Ca2Ir3Al (No. 194) was studied in DFT (r2SCAN), where its DOS at the Fermi level equals 0.54 per eV per atom.
Within DFT (r2SCAN), Mg3Pd4Ga4 (No. 71) is found to have a DOS at the Fermi level of 0.31 per eV per atom.
TiNb3Mn4 (P4/mmm) was studied in DFT (r2SCAN), where its DOS at the Fermi level equals 0.47 per eV per atom.
BaPd5Au7 (No. 44) was studied in DFT (r2SCAN), where its DOS at the Fermi level equals 0.41 per eV per atom.